DFT results

Compound & Space group & System & Functional & Average volume per atom [Å^3/atom] \\
\hline
Y2Mn2Cu15 & R-3m & - & r²SCAN & 13.7 \\
rhombohedral magnesium nitride & #167 & - & r2SCAN+D4 & 11.9 \\
monoclinic TiPdAu6 & #12 & under uniaxial strain of -2% in the [100] direction & r²SCAN & 16.9 \\
TiFeRuSn & F-43m & - & r²SCAN & 14.6 \\